Simulation summary

According to HSE06, Be2Ga5P5Se2 (Imm2) has a unit-cell volume (28 atoms) of 546.6 Å³.